| Formula | Symmetry | Functional | Remark | Result |
|---|---|---|---|---|
| MgGeTe2 | R-3m | r2SCAN+rVV10 | - | unit-cell volume (hexagonal axes) 317.5 Å³; number of atoms in the cell 12 |
| ZrTi2S3H3Br3 | Cm | rVV10 | - | unit-cell volume 405.8 Å³; number of formula units Z 2 |
| TiCoNiZn | I-4m2 | PET-OMat-S (machine-learned potential) | - | unit-cell volume 99.20 Å³; number of atoms in the cell 8; volume per atom 12.40 Å³ |
| D022 Al3V | - | SevenNet-l3i5 (machine-learned potential) | - | unit-cell volume (Z = 2) 117.8 Å³ |
| h-BN | P63/mmc | rev-vdW-DF2 | - | unit-cell volume 35.50 Å³; number of formula units Z 2 |
| rhombohedral BiTlF4 | R-3m, No. 166 | r2SCAN+rVV10 | - | unit-cell volume (hexagonal axes, Z = 3) 323.6 Å³; volume per atom 17.98 Å³ |
| MgLi2O2 | P-3m1 | PBE+D3(BJ) | - | unit-cell volume 41.45 Å³; number of formula units Z 1 |
| orthorhombic TaZr2TiSi4 | Pmm2, No. 25 | MACE-MPA-0 (machine-learned potential) | - | unit-cell volume (Z = 1) 133.5 Å³ |
| rhombohedral Rh3CuLi2S6 | R-3, No. 148 | PBEsol0 | - | unit-cell volume (hexagonal axes) 536.9 Å³; number of atoms in the cell 36 |
| monoclinic Ir3RuSi8 | C2/m, No. 12 | PBEsol | - | unit-cell volume (Z = 2) 363.8 Å³ |
| tetragonal CuLi2NaO2 | I4mm, No. 107 | AM05 | - | unit-cell volume (12 atoms) 143.1 Å³; volume per atom 11.92 Å³ |
| LuIrBe | Imm2 | r2SCAN | - | unit-cell volume 575.6 Å³; number of formula units Z 12; volume per atom 15.99 Å³ |
| tetragonal InBaLiSb2 | I-4m2, No. 119 | HSEsol | - | unit-cell volume (Z = 2) 290.3 Å³; volume per atom 29.03 Å³ |
| trigonal TaNF | P3m1, No. 156 | PBE+D3(BJ) | doubtful | unit-cell volume (Z = 1) 40.25 Å³ |
| orthorhombic SnHf2SiO8 | Immm, No. 71 | PBE | - | unit-cell volume 548.1 Å³; number of formula units Z 4 |
| trigonal Hf2C | P-3m1, No. 164 | r2SCAN | - | unit-cell volume (3 atoms) 49.38 Å³ |
| trigonal InSiCN | P3m1, No. 156 | MACE-MPA-0+D3(BJ) (machine-learned potential) | - | unit-cell volume (4 atoms) 49.88 Å³ |
| Pb3Si2C3 | Fmm2 | vdW-DF2 | - | unit-cell volume 733.7 Å³; number of formula units Z 4 |
| Ta2NbAl9 | Fmmm | MACE-MPA-0 (machine-learned potential) | - | unit-cell volume (Z = 4) 735.1 Å³; volume per atom 15.31 Å³ |
| trigonal Zn2Sn4Se5Te | P3m1, No. 156 | r2SCAN | - | unit-cell volume (12 atoms) 407.5 Å³ |
| L10 CuPd | P4/mmm | PET-OMAD-S (machine-learned potential) | - | unit-cell volume (Z = 1) 25.97 Å³ |
| tetragonal Al3BeCa | I4mm, No. 107 | r2SCAN | - | unit-cell volume (Z = 2) 183.3 Å³ |
| hexagonal MnRbBr3 | P6_3/mmc, No. 194 | HSE06 | not the ground state | unit-cell volume (10 atoms) 329.2 Å³; volume per atom 32.92 Å³ |
| monoclinic AgMg3Ba | P2_1/m, No. 11 | r2SCAN | - | unit-cell volume 277.3 Å³; number of formula units Z 2; volume per atom 27.73 Å³ |